DFT results

crystal	space group	case	method	WF [eV]
Heusler Ni₂NbGa	-	(110) surface, spin polarization neglected	r2SCAN	4.38
hexagonal NdCuIn	P6̄2m	(112̄1) surface, terminated by half a layer of CuIn, with Nd beneath	r2SCAN	3.62